Computed values

r²SCAN predicts that RhPS (space group P213) has a constant-volume specific heat capacity at 298 K of 0.373 J/g·K.

r2SCAN+U gives Zn2V3O8 (space group C2/m) a constant-volume specific heat capacity at 298 K of 0.593 J/g·K.

r²SCAN predicts that ZnCu3F8 (space group P1) has a constant-volume specific heat capacity at 298 K of 0.627 J/g·K.

r2SCAN+rVV10 gives BeZnTe2 (space group Pmn21) a constant-volume specific heat capacity at 298 K of 0.273 J/g·K.

r²SCAN predicts that Pt3CaO6 (space group Cmmm) has a constant-volume specific heat capacity at 298 K of 0.253 J/g·K.

r²SCAN gives ScAgSrSe2S (space group Cmcm) a constant-volume specific heat capacity at 298 K of 0.332 J/g·K.

r2SCAN+U gives CoMgO2 (space group P21/m) a constant-volume specific heat capacity at 298 K of 0.679 J/g·K.

r²SCAN gives Li3Gd(BO3)2 (space group P21/c) a constant-volume specific heat capacity at 298 K of 0.651 J/g·K.